[r2SCAN] Zn5In2S8 [I-4m2]: isochoric heat capacity C_V at T = 50 K = 99 J/(mol K), isochoric heat capacity C_V at T = 100 K = 200 J/(mol K), isochoric heat capacity C_V at T = 200 K = 304 J/(mol K), isochoric heat capacity C_V at T = 298 K = 339 J/(mol K), isochoric heat capacity C_V at T = 600 K = 364 J/(mol K), isochoric heat capacity C_V at T = 1000 K = 370 J/(mol K)
[r2SCAN] LiSi2N3 [Cmc21]: isochoric heat capacity C_V at T = 50 K = 2.4 J/(mol K), isochoric heat capacity C_V at T = 100 K = 16.8 J/(mol K), isochoric heat capacity C_V at T = 200 K = 56.4 J/(mol K), isochoric heat capacity C_V at T = 298 K = 85.2 J/(mol K), isochoric heat capacity C_V at T = 600 K = 126.0 J/(mol K), isochoric heat capacity C_V at T = 1000 K = 139.8 J/(mol K)
[r2SCAN+U] Ba₂FeScO₅ [P2₁/m]: isochoric heat capacity C_V at T = 50 K = 42.3 J/(mol K), isochoric heat capacity C_V at T = 100 K = 98.1 J/(mol K), isochoric heat capacity C_V at T = 200 K = 159.3 J/(mol K), isochoric heat capacity C_V at T = 298 K = 186.3 J/(mol K), isochoric heat capacity C_V at T = 600 K = 213.3 J/(mol K), isochoric heat capacity C_V at T = 1000 K = 220.5 J/(mol K)
[r2SCAN] Ba₂Ir₃O₈ [C2/m]: isochoric heat capacity C_V at T = 50 K = 56 J/(mol K), isochoric heat capacity C_V at T = 100 K = 113 J/(mol K), isochoric heat capacity C_V at T = 200 K = 203 J/(mol K), isochoric heat capacity C_V at T = 298 K = 252 J/(mol K), isochoric heat capacity C_V at T = 600 K = 303 J/(mol K), isochoric heat capacity C_V at T = 1000 K = 316 J/(mol K)
[r2SCAN] Ba₅Er₈Zn₄O₂₁ [I4/m]: isochoric heat capacity C_V at T = 50 K = 171 J/(mol K), isochoric heat capacity C_V at T = 100 K = 403 J/(mol K), isochoric heat capacity C_V at T = 200 K = 680 J/(mol K), isochoric heat capacity C_V at T = 298 K = 798 J/(mol K), isochoric heat capacity C_V at T = 600 K = 904 J/(mol K), isochoric heat capacity C_V at T = 1000 K = 931 J/(mol K)
[r2SCAN] MoN2 [P63/mmc]: isochoric heat capacity C_V at T = 50 K = 1.5 J/(mol K), isochoric heat capacity C_V at T = 100 K = 9.6 J/(mol K), isochoric heat capacity C_V at T = 200 K = 29.1 J/(mol K), isochoric heat capacity C_V at T = 298 K = 44.1 J/(mol K), isochoric heat capacity C_V at T = 600 K = 63.9 J/(mol K), isochoric heat capacity C_V at T = 1000 K = 70.5 J/(mol K)
[r2SCAN+U] MnGaTeO₆ [C2/c]: isochoric heat capacity C_V at T = 50 K = 16.2 J/(mol K), isochoric heat capacity C_V at T = 100 K = 54.0 J/(mol K), isochoric heat capacity C_V at T = 200 K = 122.4 J/(mol K), isochoric heat capacity C_V at T = 298 K = 162.9 J/(mol K), isochoric heat capacity C_V at T = 600 K = 205.2 J/(mol K), isochoric heat capacity C_V at T = 1000 K = 216.9 J/(mol K)
[r2SCAN+rVV10] CaYAsSe [R3m]: isochoric heat capacity C_V at T = 50 K = 28.8 J/(mol K), isochoric heat capacity C_V at T = 100 K = 67.2 J/(mol K), isochoric heat capacity C_V at T = 200 K = 89.6 J/(mol K), isochoric heat capacity C_V at T = 298 K = 94.8 J/(mol K), isochoric heat capacity C_V at T = 600 K = 98.4 J/(mol K), isochoric heat capacity C_V at T = 1000 K = 99.2 J/(mol K)
[r2SCAN+rVV10] DySBr [Pmmn]: isochoric heat capacity C_V at T = 50 K = 28.5 J/(mol K), isochoric heat capacity C_V at T = 100 K = 50.7 J/(mol K), isochoric heat capacity C_V at T = 200 K = 66.3 J/(mol K), isochoric heat capacity C_V at T = 298 K = 70.8 J/(mol K), isochoric heat capacity C_V at T = 600 K = 73.8 J/(mol K), isochoric heat capacity C_V at T = 1000 K = 74.4 J/(mol K)
[r2SCAN+rVV10] Na₂Cd₃Br₈ [C2/m]: isochoric heat capacity C_V at T = 50 K = 168 J/(mol K), isochoric heat capacity C_V at T = 100 K = 263 J/(mol K), isochoric heat capacity C_V at T = 200 K = 307 J/(mol K), isochoric heat capacity C_V at T = 298 K = 316 J/(mol K), isochoric heat capacity C_V at T = 600 K = 322 J/(mol K), isochoric heat capacity C_V at T = 1000 K = 324 J/(mol K)
[r2SCAN+U] Sr₄FePtO₈ [Cmmm]: isochoric heat capacity C_V at T = 50 K = 60 J/(mol K), isochoric heat capacity C_V at T = 100 K = 154 J/(mol K), isochoric heat capacity C_V at T = 200 K = 253 J/(mol K), isochoric heat capacity C_V at T = 298 K = 295 J/(mol K), isochoric heat capacity C_V at T = 600 K = 333 J/(mol K), isochoric heat capacity C_V at T = 1000 K = 343 J/(mol K)
[r2SCAN+rVV10] NaBr·2H₂O [P2₁/c]: isochoric heat capacity C_V at T = 50 K = 36.0 J/(mol K), isochoric heat capacity C_V at T = 100 K = 69.6 J/(mol K), isochoric heat capacity C_V at T = 200 K = 106.4 J/(mol K), isochoric heat capacity C_V at T = 298 K = 124.8 J/(mol K), isochoric heat capacity C_V at T = 600 K = 148.0 J/(mol K), isochoric heat capacity C_V at T = 1000 K = 162.4 J/(mol K)